rhombohedral Ba₃Pt₇Al₂ [R-3m] was studied in r²SCAN, where its Ba 5d partial density of states at the Fermi level per eV per Ba atom equals 0.33, its Pt 5d partial density of states at the Fermi level per eV per Pt atom equals 0.22 and its Al 3p partial density of states at the Fermi level per eV per Al atom equals 0.33.
monoclinic Y₃Se₂S₂ [C2/m] was studied in r2SCAN+rVV10, where its Y 4d partial density of states at the Fermi level per eV per Y atom equals 0.57, its Se 4p partial density of states at the Fermi level per eV per Se atom equals 0.053 and its S 3p partial density of states at the Fermi level per eV per S atom equals 0.055.
Within r²SCAN, Co2Ni5Pd4 [C2/m] is found to have a Co 3d partial density of states at the Fermi level per eV per Co atom of 1.12, a Ni 3d partial density of states at the Fermi level per eV per Ni atom of 0.93 and a Pd 4d partial density of states at the Fermi level per eV per Pd atom of 0.47.
Within r²SCAN, tetragonal Sr₅Mg₄In [P4/mmm] is found to have a Sr 4d partial density of states at the Fermi level per eV per Sr atom of 0.92, an In 5s partial density of states at the Fermi level per eV per In atom of 0.028 and an In 5p partial density of states at the Fermi level per eV per In atom of 0.77.
Ti5Nb5Mo2 [C2/m] was studied in r²SCAN, where its Ti 3d partial density of states at the Fermi level per eV per Ti atom equals 1.38, its Nb 4d partial density of states at the Fermi level per eV per Nb atom equals 0.92 and its Mo 4d partial density of states at the Fermi level per eV per Mo atom equals 0.71.
monoclinic Sr₆RhAu₂ [P2₁/c] was studied in r²SCAN, where its Sr 4d partial density of states at the Fermi level per eV per Sr atom equals 0.50, its Rh 4d partial density of states at the Fermi level per eV per Rh atom equals 0.13 and its Au 5d partial density of states at the Fermi level per eV per Au atom equals 0.022.
Within r²SCAN, hexagonal Ba₅Au₃ [P6₃/mcm] is found to have a Ba 5d partial density of states at the Fermi level per eV per Ba atom of 1.00 and an Au 5d partial density of states at the Fermi level per eV per Au atom of 0.035.
Y2Al2Ge [Cmcm] was studied in r²SCAN, where its Y 4d partial density of states at the Fermi level per eV per Y atom equals 0.86, its Al 3p partial density of states at the Fermi level per eV per Al atom equals 0.23, its Ge 4s partial density of states at the Fermi level per eV per Ge atom equals 0.007 and its Ge 4p partial density of states at the Fermi level per eV per Ge atom equals 0.10.
Within r²SCAN, CeAg2UO2Se2 [P4mm] is found to have an Ag 4d partial density of states at the Fermi level per eV per Ag atom of 0.007, a Ce 5d partial density of states at the Fermi level per eV per Ce atom of 0.13, a Ce 4f partial density of states at the Fermi level per eV per Ce atom of 0.64, a U 6d partial density of states at the Fermi level per eV per U atom of 0.079, a U 5f partial density of states at the Fermi level per eV per U atom of 0.46 and an O 2p partial density of states at the Fermi level per eV per O atom of 0.018.
monoclinic Li₄Hg₄In₃ [P2/m] was studied in r²SCAN, where its Hg 5d partial density of states at the Fermi level per eV per Hg atom equals 0.012, its In 5s partial density of states at the Fermi level per eV per In atom equals 0.095 and its In 5p partial density of states at the Fermi level per eV per In atom equals 0.51.
HfNi2ZnSb2 [I-42d] was studied in r²SCAN, where its Hf 5d partial density of states at the Fermi level per eV per Hf atom equals 0.061, its Ni 3d partial density of states at the Fermi level per eV per Ni atom equals 0.034, its Zn 3d partial density of states at the Fermi level per eV per Zn atom equals 0.00, its Sb 5s partial density of states at the Fermi level per eV per Sb atom equals 0.005 and its Sb 5p partial density of states at the Fermi level per eV per Sb atom equals 0.009.
orthorhombic Mg₈Ga₂Al [Immm] was studied in r²SCAN, where its Ga 4s partial density of states at the Fermi level per eV per Ga atom equals 0.062, its Ga 4p partial density of states at the Fermi level per eV per Ga atom equals 0.49 and its Al 3p partial density of states at the Fermi level per eV per Al atom equals 0.51.
Within r²SCAN, MgAgAu14 [P4/mmm] is found to have an Ag 4d partial density of states at the Fermi level per eV per Ag atom of 0.039 and an Au 5d partial density of states at the Fermi level per eV per Au atom of 0.085.
monoclinic Hf₄W₂C₃P₃ [C2/c] was studied in r²SCAN, where its Hf 5d partial density of states at the Fermi level per eV per Hf atom equals 0.33, its W 5d partial density of states at the Fermi level per eV per W atom equals 0.55, its C 2p partial density of states at the Fermi level per eV per C atom equals 0.059 and its P 3p partial density of states at the Fermi level per eV per P atom equals 0.077.
Within r2SCAN+rVV10, trigonal Hg₃NbF₆ [P-31m] is found to have a Hg 5d partial density of states at the Fermi level per eV per Hg atom of 0.011, a Nb 4d partial density of states at the Fermi level per eV per Nb atom of 0.009 and a F 2p partial density of states at the Fermi level per eV per F atom of 0.002.
orthorhombic ordered CoGa₀.₂₅Al₀.₇₅ [Pmmm] was studied in r²SCAN, where its Co 3d partial density of states at the Fermi level per eV per Co atom equals 0.27, its Ga 4s partial density of states at the Fermi level per eV per Ga atom equals 0.004, its Ga 4p partial density of states at the Fermi level per eV per Ga atom equals 0.080 and its Al 3p partial density of states at the Fermi level per eV per Al atom equals 0.081.
Within r²SCAN, tetragonal Sc₃IrPd₂ [P4/mmm] is found to have a Sc 3d partial density of states at the Fermi level per eV per Sc atom of 0.50, an Ir 5d partial density of states at the Fermi level per eV per Ir atom of 0.37 and a Pd 4d partial density of states at the Fermi level per eV per Pd atom of 0.19.
orthorhombic MgTi₃Pt₄ [Pmma] was studied in r²SCAN, where its Ti 3d partial density of states at the Fermi level per eV per Ti atom equals 0.94 and its Pt 5d partial density of states at the Fermi level per eV per Pt atom equals 0.19.
orthorhombic CrNiAs [Pnma] was studied in r²SCAN, where its Cr 3d partial density of states at the Fermi level per eV per Cr atom equals 0.25, its Ni 3d partial density of states at the Fermi level per eV per Ni atom equals 0.18, its As 4s partial density of states at the Fermi level per eV per As atom equals 0.017 and its As 4p partial density of states at the Fermi level per eV per As atom equals 0.11.
orthorhombic V₁₂ZnSn₃ [Pmmm] was studied in r²SCAN, where its V 3d partial density of states at the Fermi level per eV per V atom equals 0.61, its Zn 3d partial density of states at the Fermi level per eV per Zn atom equals 0.022, its Sn 5s partial density of states at the Fermi level per eV per Sn atom equals 0.013 and its Sn 5p partial density of states at the Fermi level per eV per Sn atom equals 0.11.
Within r²SCAN, trigonal Mo₂PtC [P-3m1] is found to have a Mo 4d partial density of states at the Fermi level per eV per Mo atom of 0.97, a Pt 5d partial density of states at the Fermi level per eV per Pt atom of 0.57 and a C 2p partial density of states at the Fermi level per eV per C atom of 0.14.
Within r²SCAN, Ca12Ag6Sn [Im-3] is found to have a Ca 3d partial density of states at the Fermi level per eV per Ca atom of 0.62, an Ag 4d partial density of states at the Fermi level per eV per Ag atom of 0.023, a Sn 5s partial density of states at the Fermi level per eV per Sn atom of 0.006 and a Sn 5p partial density of states at the Fermi level per eV per Sn atom of 0.34.
orthorhombic Sr₂Ag₉In₃ [Cmcm] was studied in r²SCAN, where its Sr 4d partial density of states at the Fermi level per eV per Sr atom equals 0.45, its Ag 4d partial density of states at the Fermi level per eV per Ag atom equals 0.043, its In 5s partial density of states at the Fermi level per eV per In atom equals 0.055 and its In 5p partial density of states at the Fermi level per eV per In atom equals 0.60.
Within r²SCAN, orthorhombic Nb₅Pd [Cmmm] is found to have a Nb 4d partial density of states at the Fermi level per eV per Nb atom of 0.75 and a Pd 4d partial density of states at the Fermi level per eV per Pd atom of 0.31.